DFT results

Zr3CuAu2Ga3Sn3 (P-1), -3% biaxial strain in the (010) plane, other dimensions held
functional: DFT (r2SCAN)
remark: without LO-TO splitting
highest zone-center phonon: 250 cm⁻¹

Sr$_{6}$Sb$_{3}$O$_{2}$ (I4/mmm)
functional: r2SCAN+rVV10
permittivity at 633 nm (ε1): 5.6
permittivity at 633 nm (ε2): 0.39

CaNbO$_{2}$F (Pbcm)
functional: DFT (r2SCAN)
formation energy: -3.32 eV per atom

Y$_{2}$IrB$_{6}$ (Pbam)
functional: DFT (r2SCAN)
electrons per atom (filled shells, Y 4d): 2.1
band centre from the Fermi level (filled shells, Y 4d): -4.24 eV
electrons per atom (filled shells, Ir 5d): 7.6
band centre from the Fermi level (filled shells, Ir 5d): -4.54 eV
electrons per atom (filled shells, B 2p): 2.5
band centre from the Fermi level (filled shells, B 2p): -4.87 eV

RbPrBeF$_{6}$ (P2$_{1}$/m)
functional: DFT (r2SCAN)
remark: 4f levels left out
calculated band gap: 8.12 eV

VFe (P4/mmm)
functional: mTASK
remark: doubtful
density of states within about 0.2 eV of the Fermi level: 0.729 states/eV per atom
mean Fermi velocity: 4.687 10⁵ m/s
spin polarisation near the Fermi level: 3.90 %
largest spin moment on one atom: 2.639 μB
measured: VFe (CsCl type, ordered, Pm-3m): ordered moment 1.14 μB (for Fe, approximate, derived from sublattice moments of 80% ordered sample)

YScN$_{2}$ (R$\bar{3}$m), at 600 K
functional: DFT (r2SCAN)
median free path (heat carriers): 11 nm
median speed (heat carriers): 4.0 km/s
median lifetime (heat carriers): 2.5 ps

BaPd4Bi2 (I4/mcm)
functional: DFT (r2SCAN)
permittivity at 633 nm (ε1): 0.29
permittivity at 633 nm (ε2): 12

In3Sn4Bi (Pmn21)
functional: DFT (r2SCAN)
states at the Fermi level per eV per atom of its element (In 5s): 0.13
states at the Fermi level per eV per atom of its element (In 5p): 0.29
states at the Fermi level per eV per atom of its element (Sn 5s): 0.071
states at the Fermi level per eV per atom of its element (Sn 5p): 0.42
states at the Fermi level per eV per atom of its element (Bi 6s): 0.036
states at the Fermi level per eV per atom of its element (Bi 6p): 0.35

YNiGe$_{2}$ (Cmcm)
functional: DFT (r2SCAN)
unscreened plasma energy of free electrons: 4.60 eV
least unscreened plasma energy over polarisations: 3.62 eV
lowest plasmon: 16.50 eV
sunlight absorbed by an opaque piece: 44 %
daylight through a 10 nm film: 28 %
width of hyperbolic range: 0.00 eV

ZnNi2O4 (I41/a)
functional: r2SCAN+U
nearest neighbours (Ni–O): 1.89 Å
nearest neighbours (Zn–O): 1.95 Å

WPdB (Cmcm)
functional: DFT (r2SCAN)
permittivity at 633 nm (ε1): 1.6
permittivity at 633 nm (ε2): 29

La$_{3}$ScIn$_{2}$ (Ibam)
functional: DFT (r2SCAN)
resistivity times mean free path along worst axis: 64.6 ×10⁻¹⁶ Ω m²
spin polarisation of current: 44 %

ordered ZnGeAs$_{1.5}$P$_{0.5}$ (C2), at 300 K
functional: DFT (r2SCAN)
frequency below which heat is carried in 100 nm grains (50%): 69 cm-1
frequency below which heat is carried in 100 nm grains (90%): 146 cm-1

GaP (gallium phosphide), nitrogen-on-phosphorus substitution paired with a vacant gallium site
functional: DFT (r2SCAN)
remark: N_P–v_Ga can rearrange into a lower defect; v_Ga can rearrange into a lower defect
binding energy (positive if they attract) (N_P(0) + v_Ga(0) → N_P–v_Ga(0)): 0.17 eV
binding energy (positive if they attract) (N_P(0) + v_Ga(-1) → N_P–v_Ga(-1)): 0.43 eV
binding energy (positive if they attract) (N_P(0) + v_Ga(-2) → N_P–v_Ga(-2)): 0.46 eV
binding energy (positive if they attract) (N_P(0) + v_Ga(-3) → N_P–v_Ga(-3)): 0.51 eV

NbAl$_{5}$ (P6$_{3}$22)
functional: DFT (r2SCAN)
nearest neighbours (Al–Al): 2.79 Å
nearest neighbours (Nb–Al): 2.79 Å